First-principles data

Calculations on NiPdSi2 [P2_1/m, no. 11] with r2SCAN yield a (ρλ)_max (worst transport axis) of 15.2 ×10⁻¹⁶ Ω m². Calculations on Cr6AlGe [Pm-3, no. 200] with HSE06 yield a lowest zone-center optical phonon frequency (negative if imaginary) of 159.5 1/cm. With r2SCAN+rVV10, we obtain for NaPu2Cl6 [P4_2/mnm, no. 136] a closest Na–Cl contact distance of 2.76 Å and a closest Pu–Cl contact distance of 2.77 Å. Calculations on CoZr2S4 [Cm, no. 8] with r2SCAN shifted to the HSE06 gap yield a refractive index n for 589 nm light polarised at 58° to the c axis of 3.71, a principal refractive index at 589 nm (17° from b) of 3.86 and an index of refraction at 28° to the a-axis for a wavelength of 589 nm of 4.20. Calculations on silicon pyrophosphate (SiP2O7) [P6_3/m, no. 176] with r2SCAN yield a Fröhlich coupling constant α for electrons of 1.86, a polaron binding energy for electrons of 209 meV, an electron polaron effective mass of 0.75 mₑ, a Fröhlich α (holes) of 4.03, an E_b (hole polaron) of 465 meV and a polaron mass for holes of 8.6 mₑ. With r2SCAN, we obtain for Sc3InN4 [P4/mmm, no. 123] (+1.5% strain along the [001] axis, no transverse cell relaxation) an E_strained − E_unstrained of 2.522 meV atom⁻¹ and a uniaxial stress (+ tensile, − compressive) of 4.881 GPa. With PBEsol on HSE06 bands + spin-orbit coupling, we obtain for TiAuIn [F-43m, no. 216] (under biaxial strain of +2% in the (001) plane) a direction-averaged μ_e at 300 K of 250.3 cm2/V·s, an average electron mobility μ_e parallel to the strain plane at 300 K of 301.6 cm2/V·s, a 300 K electron mobility, perpendicular to the plane of strain of 147.8 cm2/V·s, an orientation-averaged mobility of holes at 300 K of 57.67 cm2/V·s, a mean mobility of holes parallel to the strained plane at 300 K of 52.26 cm2/V·s and a mobility of holes along the normal to the strained plane at T = 300 K of 68.49 cm2/V·s. Calculations on Sc4GeTe2Se [P2/m] with r2SCAN yield an elastic modulus c11 of 133 GPa, an elastic modulus c12 of 37.6 GPa, an elastic modulus c13 of 48.2 GPa, an elastic modulus c22 of 136 GPa, an elastic modulus c23 of 50.1 GPa and an elastic modulus c33 of 125 GPa. Calculations on La3Ni8Ag [R3m, no. 160] with r2SCAN (remark: metallic, and in good metals electrons carry most of the heat) yield a bulk modulus divided by modulus of rigidity of 3.18, a longitudinal sound velocity v_L of 4.31 km/s, a transverse elastic wave velocity v_t of 2.03 km/s, an average sound velocity of 2.28 km/s, a Debye temperature of 273 K and a minimal lattice thermal conductivity (k_min) of 0.75 W m-1 K-1. Calculations on MnCo5P [P4/mmm] with r2SCAN (remark: doubtful) yield a lowest zone-center optical phonon frequency (negative if imaginary) of 56.17 1/cm. Calculations on CrTiSnO6 [P4_2nm, no. 102] with r2SCAN + spin-orbit coupling yield an orbital contribution to the Cr magnetic moment with spins oriented along the c axis of -0.030 μB. With r2SCAN, we obtain for Sc2AgGa2 [C2/m] an intensity reflection coefficient at 450 nm of 41 %, an intensity reflection coefficient at 550 nm of 47 %, an intensity reflection coefficient at 633 nm of 49 % and an intensity reflection coefficient at 650 nm of 50 %. With r2SCAN, we obtain for Lu3Co2Si3 [Cmcm] a K_0 of 116 GPa. With r2SCAN+SOC, we obtain for Zr10AlSn5 [Amm2, no. 38] (far configuration) (remark: doubtful: it includes the strain energy of another functional's geometry) a pair interaction energy (negative = attractive) of 0.034 eV. With r2SCAN, we obtain for Sr3Al3N5 [P-1, no. 2] a vib. free energy (50 K) of 70 meV atom⁻¹, a vib. free energy (100 K) of 68 meV atom⁻¹, a vib. free energy (200 K) of 59 meV atom⁻¹, a vib. free energy (298 K) of 43 meV atom⁻¹, a vib. free energy (600 K) of -42 meV atom⁻¹ and a vib. free energy (1000 K) of -209 meV atom⁻¹. Calculations on barium polonide (BaPo) [Fm-3m, no. 225] with r2SCAN yield a calculated density of 6.16 g/cc, a signed distance to the hull of all other phases (positive above) of -281 meV atom⁻¹ and an E_coh of 3.99 eV/atom. As measured, BaPo (Fm-3m) has a density of 6.3 g/cm³ (halite type). With r2SCAN, we obtain for RbLiF2 [C2/c] a ΔE_f of -3.02 eV/atom. Calculations on Cu2SiS3 [Imm2, no. 44] with HSEsol yield a lowest zone-center optical phonon frequency (negative if imaginary) of 74.42 1/cm. Calculations on a phosphorene/ZrS3 van der Waals heterostructure with HSE06 with r2SCAN's spin-orbit shift yield a theoretical E_g(ZrS3) of 2.01 eV and a theoretical E_g(phosphorene) of 1.55 eV. Calculations on D019 Co3Pt [P6_3/mmc, no. 194] with r2SCAN yield a K_0 of 229 GPa. Calculations on MgZnO2 [P4/mmm, no. 123] (at 15 gigapascals) with LDA yield a mean atomic volume of 8.7 Å3/atom. Calculations on a vacant P site in In7AlP8 [F-43m, no. 216] (on the 16e position, fractional coordinates 0.88, 0.88, 0.88) with r2SCAN+rVV10 with HSE06 band edges yield a zero-phonon line for hole capture in charge state 0 of 1.05 eV, a relaxation energy E_rel (hole capture, initial charge 0) of 0.29 eV, an average vibrational quantum for hole capture by a center of charge 0 of 19 meV, a lower bound on the HR factor for hole capture at charge 0 of 15.3, a classical barrier height E_b for nonradiative h⁺ capture at q = 0 of 0.50 eV and an emission maximum assuming radiative hole capture by a center of charge 0 of 0.76 eV. With r2SCAN+rVV10, we obtain for pentavanadium octasulfide (V5S8) [P312, no. 149] an exfoliation energy per unit area of 28.1 meV Å⁻², an exfoliation energy E_exf of 19 meV atom⁻¹, a single-layer electronic density of states at the Fermi energy of 0.21 per eV per atom, a work function W of the 2D sheet of 6.15 eV and a monolayer thickness between outermost atomic centers of 20.80 Å. With r2SCAN+rVV10, we obtain for C12H13N3O3 [P-1, no. 2] a valence-band separation E_v1 − E_v2 of 0.16 eV. Calculations on LiSr2NTe [P4/mmm, no. 123] with r2SCAN yield a closest Li–N contact distance of 2.14 Å, a closest Sr–N contact distance of 2.64 Å and a closest Sr–Te contact distance of 3.40 Å. With r2SCAN+rVV10, we obtain for Cr4SeS5 [C2, no. 5] a K_0 of 106 GPa. Calculations on a (001) film of MnGaSn (around 12 angstroms thick, outermost tin swapped out for indium) with r2SCAN yield a net magnetization of 1.07 μ_B/atom. With r2SCAN with HSE06 band edges, we obtain for a substitutional F impurity at the O site in Ca2Zr3O8 [C2/m, no. 12] (Wyck. 4i, x/a = 0.4, y/b = 0, z/c = 0.57) (remark: further charges may be stable) a (+1/0) charge transition level above the VBM of 4.70 eV and a (+1/0) charge transition level below the CBM of 0.70 eV. Calculations on a substitutional Zr impurity at the Fe site in Heusler FeCo2Ge (on 1 of 8 sublattice sites) with r2SCAN yield an electronic density of states near the Fermi level (within about 0.4 eV) of 0.276 states/eV per atom, a spin polarization ratio near the Fermi energy of 28.69 %, a total spin moment m_s of the cell of 44 μB and a highest spin magnetic moment among all atomic sites of 3.090 μB. With r2SCAN, we obtain for Pd5Ag3 [Cmmm, no. 65] (+1.6% strain along the [010] axis, no transverse cell relaxation) a lowest zone-center optical phonon frequency (negative if imaginary) of 84.70 1/cm. With EAM (force field), we obtain for W2CoPt4Cu [P4/mmm, no. 123] (remark: without LO-TO splitting) a top zone-centre optical mode of 213 1/cm. Calculations on Dy2ReB6 [Pbam] with r2SCAN yield a (ρλ)_max (worst transport axis) of 115 ×10⁻¹⁶ Ω m².